DFT results

Q: What does r²SCAN give for Hg₂OSeTl₄ (space group P2/m) (remark: doubtful: it relaxed to a cell whose proportions differ from the given one's by over 8%)?
A: The unit cell volume (Z = 1) is 240.5 Å³.

Q: What does GGA-PBEsol give for Au₂NbTa₃ (space group Fmm2)?
A: The unit-cell volume (24 atoms) is 431.4 Å³.

Task: estimate the DFT-LDA result for AlInO₃ (space group R3c).
Answer: cell volume V (hexagonal axes, 30 atoms) 298.9 Å³

Q: What does r²SCAN give for O₈Si₃Sn (space group R3m)?
A: The conventional cell volume (hexagonal axes) is 695.6 Å³ and the number of formula units Z is 3.

Task: estimate the r²SCAN result for Pd7PtAg4 (space group P-1).
Answer: unit cell volume (Z = 1) 188.0 Å³

Q: What does GGA-PBEsol give for SnSiSb2 (space group P4/mmm)?
A: The unit cell volume is 93.18 Å³, the number of formula units Z is 1 and the volume per atom is 23.29 Å³.

Q: What does GGA-PBEsol give for KGaSnS4 (space group I-4)?
A: The conventional cell volume (Z = 2) is 389.9 Å³.

Q: What does GGA-PBEsol give for F₂La₂OSe (space group R3̄m)?
A: The cell volume V (hexagonal axes, Z = 6) is 645.7 Å³ and the volume per atom is 17.94 Å³.

Q: What does r²SCAN+D3(BJ) give for HfPt₄S₄Se₆ (space group Cm)?
A: The unit-cell volume (Z = 2) is 646.2 Å³ and the volume per atom is 21.54 Å³.

Q: What does r²SCAN give for cooperite (platinum(II) sulfide)?
A: The volume of the unit cell is 74.68 Å³ and the number of formula units Z is 2.

Task: estimate the DFT-LDA result for B2 IrY.
Answer: volume of the unit cell (2 atoms) 37.86 Å³

Task: estimate the GGA-PBEsol result for fluorite-type PtSn2 (space group Fm-3m).
Answer: volume of the unit cell (12 atoms) 269.3 Å³ and volume per atom 22.44 Å³

Q: What does GGA-PBEsol give for NaSb (space group P2₁/c)?
A: The conventional cell volume (Z = 8) is 466.0 Å³.

Q: What does r²SCAN give for OsBeSi (space group P4/nmm)?
A: The cell volume V (Z = 2) is 69.78 Å³ and the volume per atom is 11.63 Å³.

Q: What does GGA-PBEsol give for β-Sn (space group I41/amd)?
A: The unit cell volume is 107.4 Å³ and the number of atoms in the cell is 4.

Q: What does r²SCAN give for Pt2SeS (space group Fmmm)?
A: The cell volume is 644.4 Å³ and the number of formula units Z is 8.

Q: What does PET-OMat-S (machine-learned potential) give for CoGaRuZr (space group F4̄3m)?
A: The cell volume (Z = 4) is 236.7 Å³ and the volume per atom is 14.79 Å³.

Task: estimate the SCAN result for SrIn2 (space group P6/mmm).
Answer: unit cell volume 91.85 Å³ and number of atoms in the cell 3

Task: estimate the GGA-PBEsol result for Ti4Co3IrP4 (space group P-43m).
Answer: unit-cell volume (12 atoms) 165.6 Å³

Task: estimate the r²SCAN+U+rVV10 result for MnScAlO4 (space group R3m).
Answer: cell volume (hexagonal axes) 232.7 Å³, number of atoms in the cell 21 and volume per atom 11.08 Å³

Q: What does r²SCAN give for Sr2Co2ScN3 (space group P2/m)?
A: The unit cell volume (24 atoms) is 391.2 Å³ and the volume per atom is 16.30 Å³.

Task: estimate the PET-OMat-S (machine-learned potential) result for Mg₄PdPt₂Zn (space group R3̄m).
Answer: volume of the conventional unit cell (hexagonal axes) 391.9 Å³, number of formula units Z 3 and volume per atom 16.33 Å³

Q: What does r²SCAN give for Ge₃Pt₂Si (space group P3m1)?
A: The unit-cell volume (6 atoms) is 128.4 Å³.

Q: What does GGA-PBEsol give for CaF₆GaLi (space group P312)?
A: The unit cell volume (9 atoms) is 109.0 Å³.

Task: estimate the r²SCAN result for AlNiPd₃Si₃ (space group R3).
Answer: unit cell volume (hexagonal axes) 321.6 Å³ and number of formula units Z 3

Q: What does mBEEF give for ZrPtPd2 (space group P4/mmm)?
A: The unit cell volume is 62.95 Å³, the number of formula units Z is 1 and the volume per atom is 15.74 Å³.

Q: What does GGA-PBEsol give for CdLi₂Se₂SiTe₂ (space group Fmm2)?
A: The unit cell volume (Z = 4) is 843.4 Å³ and the volume per atom is 26.36 Å³.

Task: estimate the r²SCAN result for Ag₃KO₂ (space group Ibam).
Answer: unit cell volume 434.6 Å³, number of formula units Z 4 and volume per atom 18.11 Å³

Task: estimate the r²SCAN result for NaCoS2 (space group Fd-3m).
Answer: unit cell volume (Z = 16) 999.7 Å³

Task: estimate the PET-OMat-S (machine-learned potential) result for Al₂CoNi (space group I4/mmm).
Answer: unit-cell volume (16 atoms) 189.7 Å³

Q: What does PET-OMAD-S (machine-learned potential) give for AsGa₄P₃ (space group P4̄3m)?
A: The volume of the unit cell (8 atoms) is 165.8 Å³ and the volume per atom is 20.72 Å³.

Q: What does GGA-PBEsol give for delta-titanium nitride?
A: The volume of the conventional unit cell is 74.42 Å³, the number of formula units Z is 4 and the volume per atom is 9.303 Å³.